potassium zinc cyanide (#227) by HSEsol → formation energy from the elements -0.1 eV atom⁻¹ [experiment: formation enthalpy = -100 kJ/mol (298 K)]
Cs₄H₂BrF (#74) by r2SCAN+rVV10 → volume 34 Å^3/atom
La₆N₄SO (#12) by r2SCAN meta-GGA → mean O-site bond distance (CN = 6) 2.758 Å
YRh2Si2 (P4/nmm) by r2SCAN meta-GGA → bare plasma frequency ωpl 4.35 eV, r.m.s. Fermi speed 4.70 ×10⁵ m/s, ρ0 × λ 13.2 ×10⁻¹⁶ Ω m², minimum unscreened plasma frequency 2.95 eV, ωp,max 4.90 eV, ρλ product along the best axis 10.8 ×10⁻¹⁶ Ω m²
Cu₄As₆N₁₂O (#217), at 12 GPa by HSE06 hybrid DFT → net magnetization 0.2 μ_B/atom
Ce3Ni2B2N3 (I4/mmm) by r2SCAN meta-GGA → net magnetization 0.2 μ_B/atom
Sr₂MnSi₂O₇ melilite, at 300 K by r2SCAN+U → 50% quantile of the κL-weighted phonon frequency distribution 48 1/cm, 90% quantile of the κL-weighted phonon frequency distribution 188 1/cm
Rb3KGa4O8 (P212121) by HSE06 hybrid DFT → calculated Eg 5.0 eV
Ba₆IrPt₂ (#148) by r2SCAN meta-GGA → Im ε_inter at ħω = 0.5 eV 35, Im ε_inter at ħω = 0.75 eV 19, Im ε_inter at ħω = 1 eV 17, Im ε_inter at ħω = 1.25 eV 9.8, Im ε_inter at ħω = 1.5 eV 12, Im ε_inter at ħω = 2 eV 9.2
amorphous Zr71Ta29 oxide by r2SCAN+rVV10 (remark: a learned potential made the glass) → mean Born charge of O -2.54 e, mean Born charge of Ta 5.93 e, mean Born charge of Zr 5.27 e
RbLiH₂Cl₄ (#23) by DFT (PBEsol) → formation energy from the elements -1.3 eV atom⁻¹
Li2PtP (R3m) by r2SCAN meta-GGA → Im ε_inter at ħω = 3 eV 6.8, Im ε_inter at ħω = 5 eV 6.1